DFT results

Formula	Space group	Theory	Result
Ir₂CaSiAs	P4/nmm	r2SCAN	unit cell volume (10 atoms) 173.8 Å³
AuPtSb	C2/m	r2SCAN	unit cell volume 235.6 Å³; number of atoms in the cell 12
Hg₂GeTe₄	I4̄2m	MACE-MPA-0 (machine-learned potential)	unit cell volume 510.0 Å³; number of atoms in the cell 14
SnSrN₂	R3̄m	r2SCAN	unit cell volume (hexagonal axes, Z = 3) 173.3 Å³
Mn₆TaSi₆	P6/mmm	r2SCAN	unit cell volume 164.2 Å³; number of formula units Z 1
CdPb₄Se₃Te₂	R3̄m	PET-OMat-S (machine-learned potential)	unit cell volume (hexagonal axes) 921.2 Å³; number of atoms in the cell 30; volume per atom 30.71 Å³
InCuSrS₃	Cmcm	MACE-MPA-0 (machine-learned potential)	unit cell volume 509.8 Å³; number of atoms in the cell 24
NbZrGe	Pnma	r2SCAN	unit cell volume (Z = 4) 223.2 Å³
MgSn2Se3	P-3m1	MACE-MPA-0 (machine-learned potential)	unit cell volume 154.3 Å³; number of formula units Z 1
Al₈Cu₃Ru	C222	PET-MAD-S 1.6 (machine-learned potential)	unit cell volume (Z = 2) 356.6 Å³
HgPbTe₂	R3̄m	PET-MAD-S 1.6 (machine-learned potential)	unit cell volume (hexagonal axes, 12 atoms) 380.4 Å³
CoLa₂Sb₄	P4̄m2	r2SCAN	unit cell volume (7 atoms) 196.6 Å³
Fe₂(SO₄)₃ (iron(III) sulfate)	R3̄	r2SCAN	unit cell volume (hexagonal axes, 102 atoms) 1320 Å³
InKSe₂	I4̄2d	HSE06	unit cell volume 536.2 Å³; number of atoms in the cell 16
C₁₈H₁₅BrF₃NO	P1	r2SCAN+D3(BJ)	unit cell volume 398.4 Å³; number of formula units Z 1; volume per atom 10.22 Å³
Mg₄SrK	F4̄3m	PBEsol	unit cell volume 756.3 Å³; number of atoms in the cell 24
Zn₅AuAg₆	Immm	r2SCAN	unit cell volume 380.4 Å³; number of atoms in the cell 24; volume per atom 15.85 Å³
SnCu₄As	P4mm	PBEsol	unit cell volume (6 atoms) 87.96 Å³
Zn₃BN₃	P4/mmm	PBEsol	unit cell volume (Z = 1) 71.70 Å³; volume per atom 10.24 Å³
BaAg5Sn2	Immm	r2SCAN	unit cell volume 382.9 Å³; number of formula units Z 2
Mo₂PS₂	R3̄m	PBE+D3(BJ)	unit cell volume (hexagonal axes) 236.6 Å³; number of atoms in the cell 15; volume per atom 15.78 Å³
BiSbSTe2	R3m	optB88-vdW	unit cell volume (hexagonal axes) 487.2 Å³; number of atoms in the cell 15
MnCsTe₂	I4̄m2	r2SCAN	unit cell volume 303.9 Å³; number of atoms in the cell 8
Lu2ZnSi	P4/mmm	PBEsol	unit cell volume 78.04 Å³; number of atoms in the cell 4
TiTaSi₄	F222	HSE06	unit cell volume (Z = 4) 339.5 Å³
Co₄ZrHo	F4̄3m	r2SCAN	unit cell volume 345.4 Å³; number of atoms in the cell 24
CdNa₂Se₂	P3m1	r2SCAN	unit cell volume 125.0 Å³; number of atoms in the cell 5
Ba₄NaB₃N₆	Im3̄m	SG4	unit cell volume (28 atoms) 480.2 Å³
CuLaC	C2/m	r2SCAN+rVV10	unit cell volume 223.2 Å³; number of formula units Z 4
Zn₂CuHf	F4̄3m	r2SCAN	unit cell volume 238.4 Å³; number of formula units Z 4; volume per atom 14.90 Å³
InCaGe	P6̄2m	PET-OMAD-S (machine-learned potential)	unit cell volume 215.5 Å³; number of atoms in the cell 9
Ca₂SrNAs	P4/mmm	r2SCAN	unit cell volume 115.1 Å³; number of atoms in the cell 5